Within DFT-r2SCAN, Ba2AgAl2O6 (C2/m, no. 12) is found to have a unit cell volume of 374.1 Å³, a number of formula units Z of 2 and a volume per atom of 17.01 Å³.

Within EAM (force field), Ni3Au (R-3m) is found to have a unit cell volume (hexagonal axes, Z = 3) of 152.9 Å³.

CaTeBrF (P21/m, no. 11) was studied in r2SCAN+rVV10, where its unit cell volume (8 atoms) equals 192.4 Å³.

Y2BiTe (P4/mmm, no. 123) was studied in SevenNet-0 (machine-learned potential), where its unit cell volume (4 atoms) equals 122.8 Å³.